First-principles data

r²SCAN run on tetragonal Fe2NiPt4Cu (space group P4mm) finished: μ_Ni = 1.04 μB, μ_Cu = 0.05 μB
r2SCAN+rVV10 run on a-SbPTe (atomic ratio Sb:P:Te = 34:14:52) (remark: a learned potential made the glass) finished: vibrational specific heat (harmonic, T = 500 K) = 0.219 J/(g K), vibrational specific heat (harmonic, T = 600 K) = 0.220 J/(g K)
r2SCAN with HSE06 band edges run on cubic NaYRuH6 (space group F-43m), H self-interstitial (H_i) finished: (+1/−1) thermodynamic transition level above the valence band edge = 3.28 eV, (+1/−1) thermodynamic transition level below the conduction band edge = 0.67 eV
r²SCAN run on triclinic BaAlO2(O2) (space group P1) (remark: the magnetic order is undecided) finished: maximum local magnetic moment = 0.40 μB, spontaneous magnetization = 0.06 T
r²SCAN run on tetragonal Mg5In2Ga (space group I4/mmm) finished: ΔE_f = -0.10 eV/atom
r2SCAN with HSE06 band edges run on La5O2NS4 (space group C2/m), F on O's site, site 4i at 0.5 0 0.09, in the growth that favours it most (remark: further charges may be stable) finished: defect formation energy at the valence band maximum (q = +1) = -1.89 eV
r2SCAN+rVV10 run on triclinic C10H14MnN4O8 (space group P-1) finished: elastic constant C11 = 28.4 GPa, elastic constant C12 = 15.5 GPa, elastic constant C13 = 16.9 GPa, elastic constant C22 = 21.0 GPa, elastic constant C23 = 21.3 GPa, elastic constant C33 = 57.9 GPa
r²SCAN run on cubic perovskite CsHgF3 (space group Pm-3m) finished: shear modulus G = 19.0 GPa, modulus of elasticity = 51.6 GPa, Poisson ratio = 0.36, theoretical density = 6.72 g/cm³, bulk modulus −V(∂P/∂V) = 60.3 GPa, universal anisotropy factor A_U = 0.57
GGA-PBEsol run on triclinic CaGe2O5, (100) plane strained biaxially by +2%, remaining dimensions unchanged finished: computed lowest direct band-gap energy E_dir = 2.327 eV
r2SCAN + SOC run on wurtzite-kesterite Ag2ZnSiS4, hole carriers finished: absolute Seebeck coefficient S(T = 600 K) at doping level N = 1e+18 cm⁻³ = 695 μV K⁻¹, absolute Seebeck coefficient S(T = 600 K) at doping level N = 1e+19 cm⁻³ = 498 μV K⁻¹, absolute Seebeck coefficient S(T = 600 K) at doping level N = 1e+20 cm⁻³ = 310 μV K⁻¹, absolute Seebeck coefficient S(T = 600 K) at doping level N = 1e+21 cm⁻³ = 162 μV K⁻¹
r²SCAN run on orthorhombic CaPdIn4 (space group Cmcm), (010) surface plane, top layer a half layer of In, then In finished: average surface stress (f_xx + f_yy)/2 (positive in tension) = 0.7 N/m
r2SCAN+rVV10 run on a-Zn16.7Sn10.7Ge7.2Al5.2O60.2 (remark: a learned potential made the glass; this method failed its lab check; its conductivities tend to be low) finished: κ_AF(600 K) = 0.890 W/m·K
r²SCAN run on Rb2HfW3O12 (space group R-3m) finished: theoretical density = 6.47 g/cm³, formation energy with respect to competing phases = 13 meV per atom, cohesion energy = 6.26 eV/atom
optPBE-vdW run on orthorhombic Hf3Mn2In (space group Cmmm) finished: lowest q = 0 optical phonon frequency ν_opt (minus sign if imaginary) = 52.04 1/cm
r2SCAN+rVV10 run on monoclinic Nb2PdTe6 (space group C2/m) finished: first-neighbor distance r(Pd–Te) = 2.62 Å, first-neighbor distance r(Nb–Te) = 2.80 Å
r²SCAN run on KSrSb (space group P63/mmc) finished: Debye temperature from elastic constants = 214.7 K
HSE run on Zn-for-Ga/In substitution at the TiN(001)/In0.5Ga0.5As(001) heterointerface, incorporated dose: 1.44x10^14 at/cm2 (remark: the Fermi level reaches a band edge; includes band bending; a coarse k-mesh; an idealized interface; the same calculation in r2SCAN failed its lab check on Si and Ge) finished: ΔΦ_Bn (doped − undoped) = 0.97 eV
GGA-PBEsol run on tetragonal TiCoAl2 (space group P4/mmm) finished: lowest q = 0 optical phonon frequency ν_opt (minus sign if imaginary) = 192.3 1/cm, basal-plane resistivity due to electron-phonon scattering at 300 K = 15.65 μΩ-cm, phonon-limited electrical resistivity ρ_c at 300 K = 17.57 μΩ-cm, λ_ep = 0.271, mean free path of electrons at 300 K = 6.520 nm
r2SCAN+rVV10 run on film of NaCl-type TbTe(100) on tetragonal AgGaSe2(101) finished: closest atomic contact across the interface = 2.85 Å, interfacial dipole = -1.15 eV
r²SCAN run on monoclinic CuTa2Te4 (space group Pm) finished: electron occupation of the 5p subshell per tellurium atom = 4.3, band center ε_5p − E_F of occupied Te states = -3.34 eV
r²SCAN run on hexagonal CaNi3AgB (space group P6/mmm) finished: DOS(E_F) = 0.30 per eV per atom
PBE0-1/3 run on rhombohedral K3MoO3F3 (space group R3) finished: computed lowest direct band-gap energy E_dir = 7.155 eV
r2SCAN+U shifted to the HSE06 gap run on Cs7Ni4F15 (space group P21/c) finished: photon energy at which the direct absorption coefficient reaches 1 μm⁻¹ = 6.38 eV, computed absorption onset energy minus bandgap = 0.17 eV, photon energy at which the direct absorption coefficient reaches 10 μm⁻¹ = 7.96 eV, direct-transition absorption coefficient α(589 nm) = 0.00 per μm, η_max of an ideal 0.5 μm thick solar cell (direct transitions only) = 0.0 %
HSE run on delafossite RhPdO2, neutral antisite Rh on the Pd sublattice (Rh_Pd), supercell size: 28 atoms, reference: pure elements (remark: doubtful: it includes the strain energy of another functional's geometry) finished: defect formation enthalpy ΔH_f = 0.42 eV